Calculations on Ca$_6$Au$_2$Si$_9$ in Fmm2 with DFT (r2SCAN) yield a G of 44 GPa.

With r2SCAN+rVV10, we obtain for RbCu$_2$TaTe$_4$ in Ama2 a G of 9 GPa and an E of 25 GPa.